DFT results

| formula | symmetry | functional | remark | LO phonon at Γ [cm⁻¹] |
|---|---|---|---|---|
| chromic bromide | #148 | RPBE | it relaxed far from the starting structure; the highest of several in any direction | 283 |